Computed values

According to r²SCAN, Hf<sub>3</sub>Co<sub>4</sub>As<sub>4</sub> (space group Pm, #6) has an energy above hull of 78 meV/atom, a cohesive energy of 5.13 eV/atom, a states at Fermi level of 0.35 per eV per atom, an unenhanced Sommerfeld coefficient of 9.0 mJ/(mol K²), a density of 10.35 g/cm³ and a formation energy with spin-orbit coupling of -0.629 eV/atom.
At the r²SCAN level, Rb<sub>3</sub>K(O<sub>2</sub>)<sub>3</sub> (space group C2/c, #15) shows an energy above hull of 33 meV/atom, a cohesive energy of 3.01 eV/atom, a states at Fermi level of 0.56 per eV per atom, an unenhanced Sommerfeld coefficient of 13.1 mJ/(mol K²) and a density of 3.35 g/cm³.
At the r2SCAN+U level, NaDyNiWO<sub>6</sub> (space group P2<sub>1</sub>, #4) shows a vibrational entropy (50 K) of 13 J/(mol K), a vibrational entropy (100 K) of 50 J/(mol K), a vibrational entropy (200 K) of 133 J/(mol K), a vibrational entropy (298 K) of 203 J/(mol K), a vibrational entropy (600 K) of 354 J/(mol K) and a vibrational entropy (1000 K) of 475 J/(mol K).
At the r²SCAN level, La2AuO4 (space group Cmce) shows an energy above hull of 81 meV/atom, a cohesive energy of 5.93 eV/atom, a states at Fermi level of 0.08 per eV per atom, an unenhanced Sommerfeld coefficient of 1.33 mJ/(mol K²), a density of 8.14 g/cm³ and a formation energy with spin-orbit coupling of -2.701 eV/atom.
At the r²SCAN level, VNi<sub>6</sub>Cu<sub>2</sub> (space group P-62m, #189) shows an energy above hull of 117 meV/atom, a cohesive energy of 4.47 eV/atom, a states at Fermi level of 0.65 per eV per atom, an unenhanced Sommerfeld coefficient of 13.77 mJ/(mol K²) and a density of 8.93 g/cm³.
At the PET-OMAD-S (machine-learned potential) level, CdAlBiTe (space group R3m) shows an entropy at 298.15 K of 172.16 J/(mol K).
According to PBEsol+DMFT, YV<sub>2</sub>Al<sub>4</sub> (space group I4/mmm, #139) has an electronic heat capacity coefficient γ of 11.977 mJ/(mol K²).
According to r²SCAN, Ca3Ga2P4 (space group C2/c) has an isochoric heat capacity (50 K) of 47.7 J/(mol K), an isochoric heat capacity (100 K) of 120.6 J/(mol K), an isochoric heat capacity (200 K) of 184.5 J/(mol K), an isochoric heat capacity (298 K) of 204.3 J/(mol K), an isochoric heat capacity (600 K) of 219.6 J/(mol K) and an isochoric heat capacity (1000 K) of 222.3 J/(mol K).
According to r²SCAN, V<sub>2</sub>Co<sub>3</sub>Ni<sub>3</sub> (space group Pmmm, #47) has an energy above hull of 36 meV/atom, a cohesive energy of 4.80 eV/atom, a states at Fermi level of 0.58 per eV per atom, an unenhanced Sommerfeld coefficient of 10.88 mJ/(mol K²) and a density of 8.65 g/cm³.
At the r²SCAN level, YRh<sub>2</sub>B (space group Cmcm, #63) shows an energy above hull of 0.0 meV/atom, a cohesive energy of 6.12 eV/atom, a states at Fermi level of 0.28 per eV per atom, an unenhanced Sommerfeld coefficient of 2.64 mJ/(mol K²) and a density of 8.35 g/cm³.
At the PBEsol+DMFT level, the (110) TiIrO<sub>4</sub> surface (space group I4<sub>1</sub>md, #109) (6.9 Å film) shows an electronic heat capacity coefficient γ of 8.646 mJ/(mol K²).
At the r²SCAN level, TaNbRhAu (space group P4mm, #99) shows an energy above hull of 51 meV/atom, a cohesive energy of 6.12 eV/atom, a states at Fermi level of 0.70 per eV per atom, an unenhanced Sommerfeld coefficient of 6.56 mJ/(mol K²), a density of 14.14 g/cm³ and a formation energy with spin-orbit coupling of -0.325 eV/atom.